Computed values

formula  space group  system  functional  relative coherence contribution to the lattice thermal conductivity at room temperature (BTE, machine-learned potential) [%]  four-phonon scattering rate normalized to the total rate for heat-carrying phonons at room temperature (BTE with MLP force constants) [%]  Λ at κ_cum/κL = 0.5 (MLP-based phonon BTE, 300 K) [nm]
NaCa3I7  P-1  temperature: 300  Boltzmann equation in PET-MAD, on a structure that the potential relaxed and DFT didn't  25  17  15.2
GaSbO3  Pnma  temperature: 300  Boltzmann equation in PET-MAD, on a structure that the potential relaxed and DFT didn't  21  5  6.1
CaCl3Li  C2/c  temperature: 300  Boltzmann equation in PET-MAD, on a structure that the potential relaxed and DFT didn't  27  19  10.9
AgCs3Ge4  Pmmn  temperature: 300  Boltzmann equation in PET-MAD, on a structure that the potential relaxed and DFT didn't  32  20  3.4